Simulation summary

1. Pd12Y3Sb [#123]: r2SCAN mean imaginary part of the interband dielectric function from 800 to 2500 nm 27
2. Bi4Ba3Li4 [#71]: r²SCAN, from the Fermi surface average plasma frequency 1.24 eV
3. PtGa3 [Cmcm]: r2SCAN (remark: metallic, and in good metals electrons carry most of the heat) ratio of bulk to shear moduli (K/G) 3.00, compressional wave velocity 4.09 km s⁻¹, shear-wave speed c_s 1.97 km s⁻¹, average speed of sound 2.21 km s⁻¹, characteristic Debye temperature Θ 258 K, minimum lattice contribution to the thermal conductivity 0.68 W/(m K)
4. Ni on amorphous ZrO2: r2SCAN (remark: a learned potential made the glass; this method failed a lab check: effective work function on HfO₂) EWF 4.300 eV
5. AlGaCo2 [#123], (001) surface, terminated by 2 Co, with GaAl beneath: r2SCAN work function 4.22 eV
6. GaIrCa4 [#15]: r2SCAN density of states at the Fermi energy 0.37 per eV per atom
7. Mn5YSi3 [#63]: r2SCAN max. atomic-sphere spin moment m_s 3.28 Bohr magnetons, average spin splitting within 1 eV below the valence band maximum 0.023 eV, average spin splitting within 1 eV above the conduction band minimum 0.027 eV, maximal spin polarization P of the charge current 11 %
8. Ba3GaO [Pnma]: r²SCAN+rVV10 ω_p 2.53 eV, rms Fermi velocity ⟨v_F²⟩^(1/2) 2.94 ×10⁵ m/s, ρ_0 × λ 24.4 ×10⁻¹⁶ Ω m², plasma frequency along the direction where it is lowest 2.42 eV, ħω_p (max) 2.60 eV, ρλ product along the best axis 23.6 ×10⁻¹⁶ Ω m²